| Crystal | Space group | Method | Remark | Net magnetic moment [μB/formula unit] |
|---|---|---|---|---|
| Pd2Sb | I4/mmm, #139 | r²SCAN | - | 0.00 |
| Mn2AlPt | P4/mmm, #123 | OFR2 | not the ground state | 7.03 |
| U2IrC2 | I4/mmm | r²SCAN | - | 2.7 |
| BaLu2O4 | Cmcm, #63 | HSE | - | 0.00 |
| TiTe | P63/mmc, #194 | r²SCAN+rVV10 | - | 0.00 |
| Na4WO5 | P-1, #2 | r²SCAN | - | 0.00 |
| Sc(SH)S | P3m1, #156 | r²SCAN | - | 0.00 |
| Ca3Cr3(PO4)4 | P-1 | r²SCAN+U | - | 4.00 |
| L12 UIn3 | - | DFT-LDA | - | 0.00 |
| MgMn6Sn6 | P6/mmm, #191 | r²SCAN | other calculations of this phase find no net moment | 17.75 |
| BaLu2Te4 | C2/m | r²SCAN+rVV10 | - | 0.00 |
| MnGa2 | P4/mmm, #123 | SCAN | other calculations of this phase find no net moment | 1.97 |
| NiRh2Te4 | C2/m, #12 | r²SCAN | - | 0.00 |
| SrCaRu2O6 | Imm2, #44 | GGA-PBEsol | another spin order may be lower | 3.50 |
| Mg2Ga2Se3S2 | P-3m1, #164 | r²SCAN | - | 0.00 |
| Fe2Co | I4/mmm, #139 | GGA-PBEsol | not the ground state; doubtful | 4.58 |